Calculated properties

formula, symmetry, theory, calculated gap of one spin [eV]
Ba2ScInO6, Fm-3m, HSE, 6.82
cubic V4AgTe8, "F-43m, cubic", HSE, 0.81